At the r2SCAN level, monoclinic CrVS$_3$ (space group #11) (temp. 300 K) shows an intragrain lattice thermal conductivity along a for a grain size of 100 nm of 4.3 W/m-K, a lattice thermal conductivity κ$_L$ of an individual 100 nm crystallite along the b axis of 11 W/m-K and a c-axis κ$_{ph}$ within one 100 nm crystallite of 3.9 W/m-K.